{"formula": "RbLi3Ta4O12", "sg": "#204", "xc": "GGA-PBEsol", "unit cell volume (40 atoms) [Å³]": 447.9}
{"formula": "W3Ta5", "sg": "#10", "xc": "PET-MAD-S 1.6 (machine-learned potential)", "unit cell volume [Å³]": 137.1, "number of atoms in the cell": 8}
{"formula": "diamond cubic elemental silicon", "sg": "#227", "xc": "GFN1-xTB (tight binding)", "unit cell volume [Å³]": 175.8, "number of atoms in the cell": 8}
{"formula": "TiMoS3", "sg": "P21/m", "xc": "GGA-PBEsol", "unit cell volume (10 atoms) [Å³]": 161.2}
{"formula": "S", "sg": "C2/m", "xc": "rev-vdW-DF2", "unit cell volume [Å³]": 373.5, "number of atoms in the cell": 16, "volume per atom [Å³]": 23.35}
{"formula": "IrPd", "sg": "#123", "xc": "vdW-DF", "unit cell volume (2 atoms) [Å³]": 30.82}
{"formula": "CuP2O6 (cupric metaphosphate)", "sg": "#13", "xc": "r²SCAN+U+rVV10", "unit cell volume [Å³]": 427.7, "number of atoms in the cell": 36}
{"formula": "Tm3Sc4S8", "sg": "#166", "xc": "GGA-PBE", "unit cell volume (hexagonal axes) [Å³]": 896.4, "number of atoms in the cell": 45}
{"formula": "V3O4", "sg": "I4132", "xc": "r²SCAN", "unit cell volume [Å³]": 577.4, "number of formula units Z": 8}
{"formula": "TaV2Ni6Cd3", "sg": "#65", "xc": "HISS+SOC", "unit cell volume (Z = 2) [Å³]": 326.3, "volume per atom [Å³]": 13.59}
{"formula": "Ba2Au4ZnGaIn2", "sg": "#21", "xc": "r²SCAN", "unit cell volume (Z = 2) [Å³]": 494.3}
{"formula": "AlB4N5", "sg": "#119", "xc": "SevenNet-l3i5 (machine-learned potential)", "unit cell volume (Z = 2) [Å³]": 136.8}
{"formula": "Nb5Si3 (pentaniobium trisilicide)", "sg": "#140", "xc": "r²SCAN", "unit cell volume [Å³]": 515.5, "number of formula units Z": 4}
{"formula": "Au2CdSiSe2Te2", "sg": "#42", "xc": "HSE", "unit cell volume [Å³]": 897.1, "number of atoms in the cell": 32}
{"formula": "Zn2HfO4", "sg": "#91", "xc": "HSE", "unit cell volume (28 atoms) [Å³]": 330.7, "volume per atom [Å³]": 11.81}
{"formula": "cubic ScPb2TaO6", "sg": "#225", "xc": "HSE", "unit cell volume (Z = 4) [Å³]": 537.4}
{"formula": "PtNiCu2", "sg": "Cm", "xc": "SevenNet-0 (machine-learned potential)", "unit cell volume (8 atoms) [Å³]": 101.4}
{"formula": "Ti7Nb2Mn12AlSn2", "sg": "#164", "xc": "r²SCAN", "unit cell volume (Z = 1) [Å³]": 377.0, "volume per atom [Å³]": 15.71}
{"formula": "CaMgF4", "sg": "Cmmm", "xc": "GGA-PBE", "unit cell volume [Å³]": 165.4, "number of atoms in the cell": 12}
{"formula": "TaP", "sg": "P-6m2", "xc": "optB88-vdW", "unit cell volume (2 atoms) [Å³]": 32.05}
{"formula": "Li5CoN3", "sg": "C2/m", "xc": "r²SCAN", "unit cell volume (36 atoms) [Å³]": 322.6}
{"formula": "Ba2RhH5", "sg": "#107", "xc": "HSE", "unit cell volume [Å³]": 258.1, "number of atoms in the cell": 16}
{"formula": "B2NP", "sg": "R3m", "xc": "SevenNet-0 (machine-learned potential)", "unit cell volume (hexagonal axes) [Å³]": 104.8, "number of atoms in the cell": 12, "volume per atom [Å³]": 8.736}
{"formula": "ScTaRu2", "sg": "#225", "xc": "GGA-PBEsol", "unit cell volume [Å³]": 248.5, "number of atoms in the cell": 16, "volume per atom [Å³]": 15.53}